DFT results

Cu₂MnHfS₄ (space group I-42m, #121), +1% biaxial strain in the (010) plane by r²SCAN+rVV10 => orientationally averaged effective hole mass (harmonic average) 1.457 m0, highest spin magnetic moment among all atomic sites 4.346 μB
C₃H₆N₆O₅ (space group P2₁/c, #14), at 1.5 GPa by rVV10 (remark: doubtful) => orientationally averaged effective hole mass (harmonic average) 6.978 m0
scandium niobate (space group C2/c, #15) by r²SCAN (remark: doubtful) => orientationally averaged effective hole mass (harmonic average) 2.541 m0
K₃Rb₂AuO₂Te (space group P-4m2, #115) by PBEsol (remark: doubtful) => orientationally averaged effective hole mass (harmonic average) 1.852 m0
HfAs₂O₆F₂ (space group P-3m1, #164) by PBEsol (remark: doubtful) => orientationally averaged effective hole mass (harmonic average) 2.252 m0
HfTiMo₂O₁₀ (space group P-1, #2) by r²SCAN+rVV10 (remark: doubtful) => orientationally averaged effective hole mass (harmonic average) 0.657 m0
Cd₂MgBeS₂Se₂ (space group Pm, #6) by PBEsol => orientationally averaged effective hole mass (harmonic average) 0.437 m0, shear modulus (VRH average) 20.72 GPa, Hill-averaged Young's modulus 55.66 GPa, maximum zone-centre phonon frequency ω_max of the modelled cell 532.0 cm⁻¹, enthalpy of mixing ΔH_mix from the Pmn21 end members CdBeSSe and CdMgSSe 18.00 meV per atom, Poisson's ratio from the Hill-averaged bulk and shear moduli 0.343
Rb₂TeCl₄Br₂ (space group I4/mmm, #139) by PBEsol => orientationally averaged effective hole mass (harmonic average) 1.233 m0